Simulation summary

* orthorhombic SnO [Pmn21], O vacancy: r2SCAN+rVV10 with HSE06 band edges (remark: further charges may be stable) transition level ε(2+/+) measured from the VBM 0.55 eV, transition level ε(2+/+) measured down from the CBM 1.53 eV, transition level ε(+/0) measured from the VBM 0.73 eV, transition level ε(+/0) measured down from the CBM 1.35 eV
* monoclinic ordered Ca3BiAs0.5P0.5 [P21/c], antisite Bi on the As sublattice: r2SCAN+rVV10 with HSE06 band edges transition level ε(+/0) measured from the VBM 0.12 eV, transition level ε(+/0) measured down from the CBM 1.25 eV
* triclinic TeSe [P1], Te vacancy, on the 1a site, fractional coordinates 0, 0, 0: DD-RSH-CAM (remark: further charges may be stable) transition level ε(2+/0) measured from the VBM 0.18 eV, transition level ε(2+/0) measured down from the CBM 0.71 eV
* β-Si3N4 [P63/m], pair made of Hf on the Si site and P on the Si site: PBE0 (remark: some electrons of Hf_Si–P_Si(-5) may be the host's own; Hf_Si–P_Si(-5) may not be converged) transition level ε(3-/5-) measured from the VBM 5.73 eV
* monoclinic Bi2Se3O10 [C2/c], Se vacancy, 8f site, fractional coordinates 0.13, 0.43, 0.47: DD-RSH-CAM transition level ε(2+/+) measured from the VBM 0.31 eV, transition level ε(2+/+) measured down from the CBM 5.97 eV
* wurtzite GaN [P63mc], pair made of C on the N site and Cd on the Ga site: r2SCAN transition level ε(2+/-) measured from the VBM 0.42 eV, transition level ε(-/2-) measured from the VBM 1.79 eV
* CaSc2O4 [Fd-3m], O vacancy: r2SCAN with HSE06 band edges (remark: further charges may be stable) transition level ε(2+/+) measured from the VBM 2.95 eV, transition level ε(2+/+) measured down from the CBM 2.62 eV, transition level ε(+/0) measured from the VBM 4.14 eV, transition level ε(+/0) measured down from the CBM 1.43 eV
* AgBi3O2(PO4)2 [P1], interstitial Ag: HSE06 transition level ε(+/0) measured from the VBM 2.43 eV, transition level ε(+/0) measured down from the CBM 1.29 eV, transition level ε(0/-) measured from the VBM 2.48 eV, transition level ε(0/-) measured down from the CBM 1.24 eV
* tetragonal ordered Cu2Cd0.5Zn0.5SnS4 [P-42m], Cu vacancy: HSE06 transition level ε(0/-) measured from the VBM 0.06 eV, transition level ε(0/-) measured down from the CBM 1.07 eV
* tetragonal Ga4GeSb2Te [I-42m], B on the Ge site: HSE06 transition level ε(0/-) measured from the VBM 0.01 eV, transition level ε(0/-) measured down from the CBM 0.90 eV
* orthorhombic ZnRb2H4 [Pnma], Al on the Zn site: r2SCAN with HSE06 band edges transition level ε(+/0) measured from the VBM 4.00 eV, transition level ε(+/0) measured down from the CBM 1.19 eV, transition level ε(0/-) measured from the VBM 4.41 eV, transition level ε(0/-) measured down from the CBM 0.78 eV
* 8H-SiC, Al on the C site, 2b site (1/3, 2/3, 0.22): r2SCAN with HSE06 band edges (remark: further charges may be stable) transition level ε(2+/+) measured from the VBM 1.06 eV, transition level ε(2+/+) measured down from the CBM 1.59 eV, transition level ε(+/0) measured from the VBM 1.20 eV, transition level ε(+/0) measured down from the CBM 1.46 eV
* cubic GaLiK2F6 [Fm-3m], F vacancy: r2SCAN with HSE06 band edges transition level ε(+/0) measured from the VBM 6.19 eV, transition level ε(+/0) measured down from the CBM 2.84 eV, transition level ε(0/-) measured from the VBM 6.63 eV, transition level ε(0/-) measured down from the CBM 2.39 eV
* tetragonal ordered BaHf0.5Ti0.5O3 [P4mm], Al on the Ti site: r2SCAN with HSE06 band edges transition level ε(0/-) measured from the VBM 0.92 eV, transition level ε(0/-) measured down from the CBM 3.13 eV
* rhombohedral PtZnBa3O6 [R-3c], Zn vacancy: DD-RSH-CAM (remark: further charges may be stable) transition level ε(+/0) measured from the VBM 0.67 eV, transition level ε(+/0) measured down from the CBM 4.87 eV, transition level ε(0/-) measured from the VBM 1.42 eV, transition level ε(0/-) measured down from the CBM 4.12 eV, transition level ε(-/2-) measured from the VBM 1.75 eV, transition level ε(-/2-) measured down from the CBM 3.79 eV
* zinc-blende CdSe [F-43m], antisite Se on the Cd sublattice: HSE06 transition level ε(2+/+) measured from the VBM 0.20 eV, transition level ε(2+/+) measured down from the CBM 1.32 eV, transition level ε(+/0) measured from the VBM 0.54 eV, transition level ε(+/0) measured down from the CBM 0.98 eV
* triclinic WSrON2 [P1], F on the O site, on the 1a site, fractional coordinates 0.49, 0.0, 0.04: r2SCAN with HSE06 band edges (remark: further charges may be stable) transition level ε(+/-) measured from the VBM 1.31 eV
* monoclinic Sc5YN6 [C2/m], native Sc interstitial: DD-RSH-CAM (remark: further charges may be stable) transition level ε(3+/2+) measured from the VBM 0.97 eV, transition level ε(3+/2+) measured down from the CBM 0.00 eV, transition level ε(2+/+) measured from the VBM 0.97 eV, transition level ε(2+/+) measured down from the CBM 0.00 eV, transition level ε(+/0) measured from the VBM 0.97 eV, transition level ε(+/0) measured down from the CBM 0.00 eV
* orthorhombic NbLa3O4Se2F2 [Pnma], O vacancy, Wyckoff site 4c, atomic coordinates 0.28, 0.25, 0.4: DD-RSH-CAM (remark: further charges may be stable; By its imaginary polar vibration the perfect crystal would distort at 0 K, and these numbers are for the undistorted form) transition level ε(2+/+) measured from the VBM 1.87 eV, transition level ε(2+/+) measured down from the CBM 1.39 eV, transition level ε(+/0) measured from the VBM 2.27 eV, transition level ε(+/0) measured down from the CBM 0.99 eV
* monoclinic ordered AgInTe1.5S0.5 [C2], N on the S site: HSE06 transition level ε(0/-) measured from the VBM 0.04 eV, transition level ε(0/-) measured down from the CBM 1.02 eV
* monoclinic ordered HgGeAs0.5P1.5 [C2], vanadium on the Ge site: HSE06 transition level ε(0/-) measured from the VBM 0.17 eV, transition level ε(0/-) measured down from the CBM 0.32 eV
* corundum (Al2O3), pair made of La on the Al site and a native O interstitial: r2SCAN transition level ε(2+/+) measured from the VBM -0.14 eV, transition level ε(+/0) measured from the VBM 0.78 eV, transition level ε(0/2-) measured from the VBM 3.44 eV
* orthorhombic InLaS3 [Pnma], antisite In on the S sublattice, Wyckoff site 4c, atomic coordinates 0.35, 0.25, 0.51: HSE06 (remark: further charges may be stable) transition level ε(3+/2+) measured from the VBM 1.12 eV, transition level ε(3+/2+) measured down from the CBM 0.67 eV, transition level ε(2+/0) measured from the VBM 1.48 eV, transition level ε(2+/0) measured down from the CBM 0.31 eV, transition level ε(0/-) measured from the VBM 1.50 eV, transition level ε(0/-) measured down from the CBM 0.29 eV
* CdSiP2 chalcopyrite, native Si interstitial: r2SCAN with HSE06 band edges (remark: further charges may be stable) transition level ε(4+/3+) measured from the VBM 0.06 eV, transition level ε(4+/3+) measured down from the CBM 1.95 eV, transition level ε(3+/2+) measured from the VBM 0.32 eV, transition level ε(3+/2+) measured down from the CBM 1.69 eV, transition level ε(2+/0) measured from the VBM 1.05 eV, transition level ε(2+/0) measured down from the CBM 0.96 eV
* M'-TaLuO4, Lu vacancy: r2SCAN with HSE06 band edges (remark: further charges may be stable) transition level ε(3+/2+) measured from the VBM 0.82 eV, transition level ε(3+/2+) measured down from the CBM 4.93 eV, transition level ε(2+/0) measured from the VBM 1.18 eV, transition level ε(2+/0) measured down from the CBM 4.57 eV, transition level ε(0/2-) measured from the VBM 1.37 eV, transition level ε(0/2-) measured down from the CBM 4.38 eV
* rhombohedral SnBaF6 [R-3], F vacancy: HSE06 transition level ε(+/0) measured from the VBM 5.44 eV, transition level ε(+/0) measured down from the CBM 2.41 eV, transition level ε(0/-) measured from the VBM 5.69 eV, transition level ε(0/-) measured down from the CBM 2.16 eV
* Ca5Ga6O14 [Cmc21], interstitial O: HSE06 transition level ε(2+/+) measured from the VBM 0.62 eV, transition level ε(2+/+) measured down from the CBM 4.29 eV, transition level ε(+/0) measured from the VBM 1.50 eV, transition level ε(+/0) measured down from the CBM 3.41 eV, transition level ε(0/2-) measured from the VBM 2.68 eV, transition level ε(0/2-) measured down from the CBM 2.23 eV
* tetragonal MoLa2O6 [I41/acd], native Mo interstitial: HSE06 transition level ε(6+/5+) measured from the VBM 1.72 eV, transition level ε(6+/5+) measured down from the CBM 2.28 eV, transition level ε(5+/4+) measured from the VBM 1.99 eV, transition level ε(5+/4+) measured down from the CBM 2.01 eV, transition level ε(4+/3+) measured from the VBM 2.05 eV, transition level ε(4+/3+) measured down from the CBM 1.95 eV
* ferroelectric LiNbO3 [R3c], Nb vacancy: r2SCAN with HSE06 band edges (remark: further charges may be stable) transition level ε(2+/0) measured from the VBM 1.53 eV, transition level ε(2+/0) measured down from the CBM 3.50 eV, transition level ε(0/5-) measured from the VBM 2.44 eV, transition level ε(0/5-) measured down from the CBM 2.59 eV
* zinc-blende AlAs, Mg on the Al site: r2SCAN with HSE06 band edges (remark: further charges may be stable) transition level ε(0/-) measured from the VBM 0.31 eV, transition level ε(0/-) measured down from the CBM 1.79 eV
* cubic Y2SrO4 [Fd-3m], Cl on the O site: HSE06 (remark: further charges may be stable) transition level ε(+/0) measured from the VBM 5.24 eV, transition level ε(+/0) measured down from the CBM 0.04 eV
* B1 BaS, La on the Ba site: HSE06 transition level ε(+/0) measured from the VBM 3.08 eV, transition level ε(+/0) measured down from the CBM 0.04 eV